Simulation summary

gallium selenite (P6₃/m, hexagonal), at 300 K
functional: r2SCAN meta-GGA
upper cut-off frequency enclosing 50% of the integrated spectral thermal conductivity κ(ω) for 100 nm grains: 57 cm⁻¹
upper cut-off frequency enclosing 90% of the integrated spectral thermal conductivity κ(ω) for 100 nm grains: 166 cm⁻¹